Calculated properties

Formula & Case & Method & Acceptor ionization energy (1−/0) [eV] & E$_c$ − ε(1−/0) [eV] & ε(2−/1−) − E$_v$ [eV] & E$_c$ − ε(2−/1−) [eV] & ε(3−/2−) − E$_v$ [eV] & E$_c$ − ε(3−/2−) [eV] \\
\hline
germanium & nearest-neighbor H$_{i}$–V$_{Ge}$ pair & DFT-HSE06 & 0.16 & 0.58 & 0.39 & 0.36 & 0.60 & 0.15 \\